First-principles data

## NiMnSb (I$\bar{4}$m2)
GGA-PBE results
remark: not the ground state
volume of the conventional unit cell: 104.2 Å³
number of formula units Z: 2
volume per atom: 17.37 Å³

## NbNiGe2 (P4/nmm)
r²SCAN results
volume of the conventional unit cell (8 atoms): 118.6 Å³

## SnSi$_5$Ge$_6$ (C2)
GGA-PBE results
volume of the conventional unit cell (24 atoms): 558.6 Å³

## full-Heusler NbFe$_2$Al (Fm$\bar{3}$m)
HSE results
volume of the conventional unit cell: 199.8 Å³
number of formula units Z: 4

## Ba$_3$CaMoO$_7$ (P2/m)
r²SCAN results
volume of the conventional unit cell: 768.5 Å³
number of formula units Z: 4

## In$_4$BNP$_4$ (R3m)
r²SCAN results
volume of the conventional unit cell (hexagonal axes): 622.8 Å³
number of formula units Z: 3
volume per atom: 20.76 Å³

## Cs$_2$ThPbSeS$_3$ (Pm)
SevenNet-0 (machine-learned potential) results
volume of the conventional unit cell (8 atoms): 271.4 Å³

## Cr$_5$S$_6$ (C2/m)
r²SCAN results
volume of the conventional unit cell: 371.1 Å³
number of atoms in the cell: 22

## Zr$_2$TiPtS$_8$ (P2/m)
r2SCAN+D3(BJ) results
volume of the conventional unit cell: 250.2 Å³
number of formula units Z: 1

## CaTiO$_3$ (R$\bar{3}$)
MACE-MPA-0+D3(BJ) (machine-learned potential) results
volume of the conventional unit cell (hexagonal axes, 30 atoms): 364.1 Å³

## TiNi$_4$In$_3$ (I4/mmm)
GGA-PBEsol results
volume of the conventional unit cell (Z = 2): 229.2 Å³

## Na$_2$O (Pnma)
r²SCAN results
volume of the conventional unit cell (12 atoms): 154.7 Å³
volume per atom: 12.89 Å³

## Rh$_3$Tl$_4$ (R$\bar{3}$m)
r²SCAN results
volume of the conventional unit cell (hexagonal axes, 21 atoms): 418.7 Å³

## CeAu2Si2 (I4/mmm)
PET-OMat-S (machine-learned potential) results
volume of the conventional unit cell (10 atoms): 193.9 Å³

## Rb$_2$SiS$_3$ (C2/m)
r2SCAN+rVV10 results
volume of the conventional unit cell: 696.7 Å³
number of formula units Z: 4

## TaNbAsP (Cm)
GGA-PBEsol results
volume of the conventional unit cell: 391.2 Å³
number of formula units Z: 6
volume per atom: 16.30 Å³

## BaNiGe3 (Fmm2)
GGA-PBEsol results
volume of the conventional unit cell: 393.1 Å³
number of formula units Z: 4

## tetragonal Pb4SeSTe2 (P4/mmm)
DFT-LDA results
volume of the conventional unit cell: 240.9 Å³
number of formula units Z: 1

## LiPdF6 (R-3)
r²SCAN results
volume of the conventional unit cell (hexagonal axes): 278.6 Å³
number of atoms in the cell: 24

## SiGe (R3)
r²SCAN results
volume of the conventional unit cell (hexagonal axes): 469.6 Å³
number of formula units Z: 12

## YSi$_2$NbO$_8$ (I$\bar{4}$m2)
DFT-LDA results
volume of the conventional unit cell: 261.2 Å³
number of formula units Z: 2

## SrHgSn (P6$_3$mc)
r2SCAN+rVV10 results
volume of the conventional unit cell (Z = 2): 171.1 Å³
volume per atom: 28.51 Å³

## Cu2InScSe3S (P1)
GGA-PBEsol results
volume of the conventional unit cell (8 atoms): 182.9 Å³

## GdIn$_2$O$_4$ (P31m)
r²SCAN results
volume of the conventional unit cell: 939.3 Å³
number of formula units Z: 9